Computed values

Within r2SCAN+rVV10, PtSeS in R-3m is found to have a K/G of 1.85, a longitudinal sound velocity of 3.07 km s⁻¹, a transverse sound velocity of 1.72 km s⁻¹, a Debye-averaged speed of sound of 1.92 km s⁻¹, a Debye temp. of 207 K and a minimum lattice thermal conductivity of 0.48 W/m·K.

natisite-type Na2TiGeO5 was studied in DFT-r2SCAN, where its K/G equals 1.94, its longitudinal sound velocity equals 6.62 km s⁻¹, its transverse sound velocity equals 3.66 km s⁻¹, its Debye-averaged speed of sound equals 4.08 km s⁻¹, its Debye temp. equals 522 K and its minimum lattice thermal conductivity equals 1.4 W/m·K.

Within DFT-r2SCAN, HfTiFe2Rh2Al2 in P-4m2 is found to have a K/G of 1.61, a longitudinal sound velocity of 6.43 km s⁻¹, a transverse sound velocity of 3.75 km s⁻¹, a Debye-averaged speed of sound of 4.16 km s⁻¹, a Debye temp. of 518 K and a minimum lattice thermal conductivity of 1.4 W/m·K.

La2SnTe5 in Pbam was studied in r2SCAN+rVV10 (remark: metallic, and in good metals electrons carry most of the heat), where its K/G equals 2.66, its longitudinal sound velocity equals 3.50 km s⁻¹, its transverse sound velocity equals 1.75 km s⁻¹, its Debye-averaged speed of sound equals 1.96 km s⁻¹, its Debye temp. equals 185 K and its minimum lattice thermal conductivity equals 0.39 W/m·K.

FeP2TeO8 in P-1 was studied in r2SCAN+U, where its K/G equals 1.13, its longitudinal sound velocity equals 3.34 km s⁻¹, its transverse sound velocity equals 2.13 km s⁻¹, its Debye-averaged speed of sound equals 2.34 km s⁻¹, its Debye temp. equals 288 K and its minimum lattice thermal conductivity equals 0.72 W/m·K.

Within DFT-r2SCAN, Sc4RhAg2In in R-3m (remark: metallic, and in good metals electrons carry most of the heat) is found to have a K/G of 2.74, a longitudinal sound velocity of 4.67 km s⁻¹, a transverse sound velocity of 2.31 km s⁻¹, a Debye-averaged speed of sound of 2.59 km s⁻¹, a Debye temp. of 286 K and a minimum lattice thermal conductivity of 0.71 W/m·K.

Within DFT-r2SCAN, MnCoIrGa in F-43m (remark: metallic, and in good metals electrons carry most of the heat) is found to have a K/G of 2.19, a longitudinal sound velocity of 5.04 km s⁻¹, a transverse sound velocity of 2.68 km s⁻¹, a Debye-averaged speed of sound of 3.00 km s⁻¹, a Debye temp. of 378 K and a minimum lattice thermal conductivity of 1.0 W/m·K.

CuTa2F12 in P-1 was studied in r2SCAN+rVV10, where its K/G equals 1.59, its longitudinal sound velocity equals 2.89 km s⁻¹, its transverse sound velocity equals 1.69 km s⁻¹, its Debye-averaged speed of sound equals 1.88 km s⁻¹, its Debye temp. equals 237 K and its minimum lattice thermal conductivity equals 0.63 W/m·K.

Within DFT-r2SCAN, beta-magnesium arsenide in P-3m1 is found to have a K/G of 2.22, a longitudinal sound velocity of 5.18 km s⁻¹, a transverse sound velocity of 2.75 km s⁻¹, a Debye-averaged speed of sound of 3.07 km s⁻¹, a Debye temp. of 330 K and a minimum lattice thermal conductivity of 0.78 W/m·K.

SrHg2 in P6/mmm was studied in DFT-r2SCAN (remark: metallic, and in good metals electrons carry most of the heat), where its K/G equals 2.38, its longitudinal sound velocity equals 2.47 km s⁻¹, its transverse sound velocity equals 1.28 km s⁻¹, its Debye-averaged speed of sound equals 1.43 km s⁻¹, its Debye temp. equals 139 K and its minimum lattice thermal conductivity equals 0.30 W/m·K.

Within DFT-r2SCAN, Ca3Au8Al3 in C2/m (remark: metallic, and in good metals electrons carry most of the heat) is found to have a K/G of 2.92, a longitudinal sound velocity of 3.29 km s⁻¹, a transverse sound velocity of 1.59 km s⁻¹, a Debye-averaged speed of sound of 1.79 km s⁻¹, a Debye temp. of 196 K and a minimum lattice thermal conductivity of 0.49 W/m·K.

Within DFT-r2SCAN, EuAu5 in P6/mmm (remark: metallic, and in good metals electrons carry most of the heat) is found to have a K/G of 3.92, a longitudinal sound velocity of 3.12 km s⁻¹, a transverse sound velocity of 1.36 km s⁻¹, a Debye-averaged speed of sound of 1.54 km s⁻¹, a Debye temp. of 166 K and a minimum lattice thermal conductivity of 0.43 W/m·K.

Rh2NbGa in P4/mmm was studied in DFT-r2SCAN (remark: metallic, and in good metals electrons carry most of the heat), where its K/G equals 2.20, its longitudinal sound velocity equals 5.92 km s⁻¹, its transverse sound velocity equals 3.15 km s⁻¹, its Debye-averaged speed of sound equals 3.52 km s⁻¹, its Debye temp. equals 429 K and its minimum lattice thermal conductivity equals 1.1 W/m·K.

Within DFT-r2SCAN, Mg3Au2Zn in P4/mmm (remark: metallic, and in good metals electrons carry most of the heat) is found to have a K/G of 2.46, a longitudinal sound velocity of 3.78 km s⁻¹, a transverse sound velocity of 1.94 km s⁻¹, a Debye-averaged speed of sound of 2.17 km s⁻¹, a Debye temp. of 250 K and a minimum lattice thermal conductivity of 0.63 W/m·K.

Within DFT-r2SCAN, Ir2HfAl in P4/mmm (remark: metallic, and in good metals electrons carry most of the heat) is found to have a K/G of 2.14, a longitudinal sound velocity of 4.89 km s⁻¹, a transverse sound velocity of 2.63 km s⁻¹, a Debye-averaged speed of sound of 2.93 km s⁻¹, a Debye temp. of 352 K and a minimum lattice thermal conductivity of 0.92 W/m·K.

Within DFT-r2SCAN, Zr5TiIn4 in P4/mmm (remark: metallic, and in good metals electrons carry most of the heat) is found to have a K/G of 2.29, a longitudinal sound velocity of 4.63 km s⁻¹, a transverse sound velocity of 2.43 km s⁻¹, a Debye-averaged speed of sound of 2.72 km s⁻¹, a Debye temp. of 290 K and a minimum lattice thermal conductivity of 0.68 W/m·K.